{"formula": "TlAlPAs", "sg": "Pmm2", "xc": "PBEsol", "unit cell volume (8 atoms) [Å³]": 199.0}
{"formula": "MgCdZn3Se5", "sg": "#160", "xc": "MACE-MPA-0+D3(BJ) (machine-learned potential)", "unit cell volume (hexagonal axes, 30 atoms) [Å³]": 738.1}